[r²SCAN+rVV10] YCu2Sb2O4S2 in I4/mmm, no. 139: Y-4d N(EF) per eV per Y atom = 0.011, Cu-3d N(EF) per eV per Cu atom = 0.49, Sb-5s N(EF) per eV per Sb atom = 0.043, Sb-5p N(EF) per eV per Sb atom = 0.039, O-2p N(EF) per eV per O atom = 0.020, S-3p N(EF) per eV per S atom = 0.62
[DFT-HSE06] SrAg2Al2 in Cmme, no. 67, substitutional cadmium impurity at the aluminum site (Cd_Al) (4-fold site), sublattice concentration 1/12: near-Fermi-level density of states (DOS, window half-width ≈ 0.4 eV) = 0.410 states/eV per atom
[r²SCAN+U] CrVO4 in Pmn21, no. 31: computed Eg (direct) = 0.77 eV
[DFT-r2SCAN] Ba2IrTaO6 in Fm-3m, no. 225: position of the highest-frequency peak in the oxygen NQR spectrum = 1.58 MHz
[PET-OMat-S+D3(BJ) (machine-learned potential)] BiSb3S2Te4 in R3m: lowest zone-centre optic mode frequency (negative when imaginary) = 17.05 cm-1
[DFT-r2SCAN] AlTa3N4 in Pm-3m, no. 221: ε1 at 633 nm = -26, imaginary part of the dielectric constant at a wavelength of 633 nm = 5.1
[DFT-r2SCAN] TiPd5Zn4 in P4/mmm, no. 123: average atomic basin volume of titanium from Bader analysis = 10.6 Å³, average atomic basin volume of palladium from Bader analysis = 17.3 Å³, average atomic basin volume of zinc from Bader analysis = 11.3 Å³
[r²SCAN+rVV10] NaIn2PaBr8 in P2/m: density-of-states mass of conduction electrons = 27 m_e, conduction-band effective DOS at 300 K = 3.6e+21 per cm³, energy difference between the first and second conduction bands = 0.18 eV, effective mass of holes = 1.4 m_e, density-of-states mass md* for holes = 1.3 m_e, effective valence band density of states (300 K) = 3.8e+19 per cm³
[DFT-r2SCAN] Pt3AgO in P2/m (remark: the magnetic order is undecided): absolute DOS spin polarization at EF = 9 %
[MS0] NbMnAl in P63/mmc, no. 194, (0001)-layered antiferromagnetic order: magnetic moment per atom = 0.00 Bohr magnetons per atom
[DFT-r2SCAN] Ti6PtAl2 in P-62m: lowest zone-centre optic mode frequency (negative when imaginary) = 112.0 cm-1
[DFT-HSE06] ZnS in F-43m, no. 216, nickel hopping between interstitial positions, zinc-blende, charge state 0: E_mig for 3D diffusion = 0.72 eV
[DFT-PBEsol] Ga4B3As7 in R3m, no. 160, under biaxial strain of -1% in the (0001) plane: volume = 18.4 Å³/atom
[DFT-r2SCAN] Ga3AlN4 in Cm, no. 8: specific isochoric heat capacity cv at T = 298 K = 0.461 kJ/(kg K)
[DFT-r2SCAN] MgRu5Si4 in P4/mmm, no. 123: unscreened intraband plasma energy = 5.44 eV, lowest of the three principal unscreened plasma energies = 3.28 eV, lowest plasmon frequency = 23.59 eV, percentage of solar radiation absorbed by an opaque slab = 44 %, daylight transmittance of a 10 nm film = 39 %, spectral extent of optical hyperbolicity = 0.00 eV
[HSE06 + spin-orbit coupling] junction between AlAs1−xPx (x = 0.125) and Ge, strained to ZnSe0.9375Te0.0625 (110) (remark: this method failed a lab check: barrier for electrons): conduction band offset of the second layer with respect to the first layer = -0.0300 eV
[DFT-r2SCAN] K4ZnW3O12(-111) slab in P-1, no. 2: E_surf = 0.36 J m⁻²
[r²SCAN+U] MgMn6Nb4O18 in P3, no. 143: zz component of the Mg electric-field-gradient tensor in its principal axis system = 0.82 ×10²¹ V/m², asymmetry parameter η of the Mg EFG tensor = 0.00, Mg quadrupolar coupling magnitude = 3.97 MHz, position of the highest-frequency peak in the magnesium NQR spectrum = 1.19 MHz
[r²SCAN+rVV10] glassy Al–Zr–Si–O (13.5 at.% Al, 12.5 at.% Zr, 9.6 at.% Si and 64.4 at.% O) (remark: a learned potential made the glass): ρ = 3.790 g/cm3, Young's modulus of elasticity = 106.926 GPa, average cation coordination number = 4.950, average bond length = 1.906 angstrom, energy of formation from the elements = -3.274 eV per atom
[DFT-r2SCAN] Sc2ZrGa2 in P4/mbm: volume = 20.2 Å³/atom
[DFT-r2SCAN] La2InSn in P4/mmm, no. 123, using the La2InGa cell parameters: lowest zone-centre optic mode frequency (negative when imaginary) = 62.57 cm-1
[DFT-r2SCAN] LiZrCoSn in F-43m, no. 216: E_f = -0.45 eV per atom
[r²SCAN+rVV10] tetragonal BaTe3 (001) on top of orthorhombic Sb2Se3 (101): work of separation = 0.288 J m⁻², shortest distance across the interface = 2.89 angstrom, potential step due to the interface dipole = 0.321 eV
[DFT-r2SCAN] AgCrZrS4 in Imma: bulk elastic modulus = 79 GPa